r2SCAN gives Mg2Au5Al (Pbam, No. 55) an energy above the hull (EAH) of 6 meV per atom, a cohesive energy of 3.48 eV/atom, a D(E_F) of 0.25 per eV per atom, a bare linear specific-heat coefficient γ_b of 4.72 mJ/(mol K²), a density of 12.95 g/cm3 and a formation energy per atom including spin-orbit coupling of -0.478 eV/atom. r2SCAN predicts that FeCo5 (C2/m, No. 12) has an energy above the hull (EAH) of 71 meV per atom, a cohesive energy of 4.72 eV/atom, a D(E_F) of 0.69 per eV per atom, a bare linear specific-heat coefficient γ_b of 9.78 mJ/(mol K²) and a density of 8.83 g/cm3. r2SCAN predicts that Ca3Pd7Ag2 (R-3m) has an energy above the hull (EAH) of 9 meV per atom, a cohesive energy of 3.94 eV/atom, a D(E_F) of 0.36 per eV per atom, a bare linear specific-heat coefficient γ_b of 10.2 mJ/(mol K²) and a density of 7.95 g/cm3. PBEsol+DMFT gives Co3AsO8 (R-3m, No. 166) (at 10 GPa) an electronic specific heat coefficient of 93.05 mJ/(mol K²). a learned potential, quasi-harmonic to first order, at constant pressure, without any electrons' part, on a structure that the potential relaxed and DFT didn't predicts that FeCo6 (R-3, No. 148) has a constant-pressure heat capacity at room temperature from a machine-learning potential of 165.9 J/(mol K). r2SCAN predicts that Y8Sc (I4/mmm, No. 139) has an energy above the hull (EAH) of 76 meV per atom, a cohesive energy of 4.03 eV/atom, a D(E_F) of 1.06 per eV per atom, a bare linear specific-heat coefficient γ_b of 22.41 mJ/(mol K²) and a density of 4.26 g/cm3. PBEsol+DMFT predicts that Zr2Nb (Cmcm, No. 63) has an electronic specific heat coefficient of 10.515 mJ/(mol K²). PBEsol+DMFT predicts that ZrNbSe4 (P2/m) has an electronic specific heat coefficient of 7.050 mJ/(mol K²). PET-OMAD-S (machine-learned potential) predicts that palladinite (palladium(II) oxide) (PdO) has an orientation-averaged linear thermal expansion coefficient α_L(300 K) of 5.493 10⁻⁶/K, a heat-capacity-weighted average of the mode Grüneisen parameters at room temperature of 0.982, an isobaric heat capacity at room temperature of 38.88 J/(mol K) and an absolute entropy at 298.15 K of 41.78 J/(mol K). When it is measured, the linear thermal expansion coefficient is 6.7 10⁻⁶/K (tetragonal, along a, 293 to 1023 K), the heat capacity is 31.4 J/(mol K) (298 K) and the standard entropy is 38.94 J/(mol K) (298 K). r2SCAN predicts that Ge2ON2 (Cmc21) has a constant-volume heat capacity at 50 K of 10.0 J/(mol K), a constant-volume heat capacity at 100 K of 32.5 J/(mol K), a constant-volume heat capacity at 200 K of 64.0 J/(mol K), a constant-volume heat capacity at 298 K of 83.0 J/(mol K), a constant-volume heat capacity at 600 K of 109.5 J/(mol K) and a constant-volume heat capacity at 1000 K of 118.5 J/(mol K). r2SCAN predicts that M-type gadolinium tantalate (GdTaO4) (C2/c, No. 15) has a vibrational entropy at 50 K of 9.0 J/(mol K), a vibrational entropy at 100 K of 33.0 J/(mol K), a vibrational entropy at 200 K of 82.8 J/(mol K), a vibrational entropy at 298 K of 124.2 J/(mol K), a vibrational entropy at 600 K of 213.6 J/(mol K) and a vibrational entropy at 1000 K of 286.2 J/(mol K). PBEsol predicts that La2YInN (P4/mmm, No. 123) has an orientation-averaged linear thermal expansion coefficient α_L(300 K) of 8.663 10⁻⁶/K, a heat-capacity-weighted average of the mode Grüneisen parameters at room temperature of 1.259, an isobaric heat capacity at room temperature of 120.65 J/(mol K) and an absolute entropy at 298.15 K of 193.15 J/(mol K).